Calculated properties

When SiGe (space group Amm2, No. 38) is calculated with GFN1-xTB (tight binding), the cell volume V is 370.3 Å³ and the number of atoms in the cell is 16. We ran MACE-MPA-0 (machine-learned potential) on Hf₈In (space group I4/mmm, No. 139) and found that its unit cell volume (Z = 2) is 398.7 Å³ and its volume per atom is 22.15 Å³. When TlY₂Cl₇ (space group Cmmm, No. 65) is calculated with HSE06 hybrid DFT, the unit cell volume (20 atoms) is 606.2 Å³ and the volume per atom is 30.31 Å³. We ran DFT (PBEsol) on KMg₄Sb₃ (space group R3̄m, No. 166) and found that its cell volume V (hexagonal axes, Z = 3) is 720.0 Å³. When V₁₂IrGe₃ (space group Pmmm, No. 47) is calculated with r2SCAN meta-GGA, the unit cell volume is 213.0 Å³ and the number of atoms in the cell is 16. When LiAu2SbS4 (space group I-4) is calculated with PET-OMat-S (machine-learned potential), the cell volume V (Z = 2) is 374.5 Å³. We ran DFT (PBE) on ZrW₄Ti₃Si₈ (space group Pm, No. 6) and found that its unit cell volume is 239.1 Å³ and its number of formula units Z is 1. We ran r2SCAN meta-GGA on NiPtO₃ (space group R3̄, No. 148) and found that its cell volume V (hexagonal axes, 30 atoms) is 314.8 Å³. We ran r2SCAN meta-GGA on rock-salt CsBr (space group Fm-3m) and found that its cell volume is 392.4 Å³, its number of atoms in the cell is 8 and its volume per atom is 49.05 Å³. When Pb₂SiS₄ (space group P2₁/m, No. 11) is calculated with vdW-DF2, the conventional cell volume is 388.8 Å³, the number of atoms in the cell is 14 and the volume per atom is 27.77 Å³. When NbWO₅ (space group I4mm, No. 107) is calculated with PW91, the unit cell volume (Z = 2) is 260.1 Å³ and the volume per atom is 18.58 Å³. When RbO₂F₂ (space group C2/m, No. 12) is calculated with DFT (PBEsol), the unit-cell volume (Z = 2) is 204.3 Å³ and the volume per atom is 20.43 Å³. When KCuH2 (space group C2/m) is calculated with MACE-MPA-0 (machine-learned potential), the unit cell volume is 250.3 Å³ and the number of atoms in the cell is 16. When Sc₃CCl₃ (space group I4₁32, No. 214) is calculated with r2SCAN meta-GGA, the cell volume (56 atoms) is 1002 Å³. When Y5Fe4Si6 (space group Immm) is calculated with DFT (PBE), the conventional cell volume (Z = 2) is 539.7 Å³. We ran optB88-vdW on YAgTeSe (space group Cmm2, No. 35) and found that its volume of the conventional unit cell is 435.9 Å³ and its number of formula units Z is 4. We ran r2SCAN+U on NiMoO₃ (space group P1̄, No. 2) and found that its volume of the unit cell is 107.7 Å³ and its number of atoms in the cell is 10. We ran HSEsol on OsGa₂ (space group Fddd, No. 70) and found that its volume of the unit cell is 330.7 Å³ and its number of formula units Z is 8. We ran r2SCAN+rVV10 on Cd₃TeS₂ (space group Cc, No. 9) and found that its unit cell volume (Z = 4) is 668.6 Å³. We ran LAK on V₅Ge₃ (space group I4/mcm, No. 140) and found that its cell volume V (32 atoms) is 469.4 Å³. We ran revPBE on TaS2 (space group Pnnm) and found that its unit cell volume is 122.0 Å³, its number of atoms in the cell is 6 and its volume per atom is 20.33 Å³. When CaNiRhP₂ (space group I4/mmm, No. 139) is calculated with r2SCAN meta-GGA, the volume of the conventional unit cell is 300.8 Å³ and the number of atoms in the cell is 20. We ran DFT (PBEsol) on Ni₄TiSi₃ (space group Cmm2, No. 35) and found that its unit cell volume (16 atoms) is 186.0 Å³. We ran r2SCAN meta-GGA on Li₅PtO₅ (space group C2/m, No. 12) and found that its cell volume V (22 atoms) is 206.1 Å³ and its volume per atom is 9.370 Å³. When Rb2Sb2STe2Se (space group P1) is calculated with r2SCAN meta-GGA, the unit cell volume is 317.5 Å³ and the number of atoms in the cell is 8. We ran r2SCAN meta-GGA on Sc₄Co₃Cu (space group P4/mmm, No. 123) and found that its unit cell volume (8 atoms) is 127.4 Å³. We ran DFT (PBEsol) on Sn₂GeSi₅ (space group R3m, No. 160) and found that its unit cell volume (hexagonal axes) is 566.8 Å³, its number of formula units Z is 3 and its volume per atom is 23.62 Å³. When Ta₅Pt (space group Cmmm, No. 65) is calculated with HSE06 hybrid DFT, the volume of the unit cell is 208.8 Å³ and the number of formula units Z is 2. We ran DFT-LDA on ScGaN₂ (space group P3m1, No. 156) and found that its cell volume V (4 atoms) is 49.84 Å³. We ran r2SCAN+rVV10 on BiMnO5 (space group C2/c) and found that its unit cell volume (Z = 4) is 398.4 Å³. We ran PBE+D3(BJ) on WSTe (space group P6₃mc, No. 186) and found that its unit cell volume (6 atoms) is 122.5 Å³. When Ba4Zn6TlSiSn8 (space group I-42m) is calculated with r2SCAN meta-GGA, the cell volume V is 1064 Å³ and the number of atoms in the cell is 40.